Computed values

strontium indate in P2_1/m by DFT-r2SCAN => volume of the unit cell (Z = 2) 206.4 Å³, volume per atom 14.74 Å³
Rh1 Y1 in P6_3/mmc by SevenNet-0 (machine-learned potential) => unit cell volume (4 atoms) 91.79 Å³